Simulation summary

## AlSb/Al0.5Ga0.5As0.125Sb0.875 on GaSb(001)
HSE06 with spin–orbit coupling results
conduction band offset (Al$_{0.5}$Ga$_{0.5}$As$_{0.125}$Sb$_{0.875}$ relative to AlSb): -0.146 eV
valence band offset (AlSb relative to Al$_{0.5}$Ga$_{0.5}$As$_{0.125}$Sb$_{0.875}$): -0.172 eV
theoretical E$_{g}$(AlSb): 1.456 eV
theoretical E$_{g}$(Al$_{0.5}$Ga$_{0.5}$As$_{0.125}$Sb$_{0.875}$): 1.138 eV

## In$_{0.5625}$Al$_{0.4375}$Sb/In$_{0.75}$Al$_{0.25}$Sb heterostructure on a (110) InSb substrate
HSE06 with spin–orbit coupling results
conduction band offset (In$_{0.75}$Al$_{0.25}$Sb relative to In$_{0.5625}$Al$_{0.4375}$Sb): -0.110 eV
valence band offset (In$_{0.5625}$Al$_{0.4375}$Sb relative to In$_{0.75}$Al$_{0.25}$Sb): -0.040 eV
theoretical E$_{g}$(In$_{0.5625}$Al$_{0.4375}$Sb): 0.476 eV
theoretical E$_{g}$(In$_{0.75}$Al$_{0.25}$Sb): 0.326 eV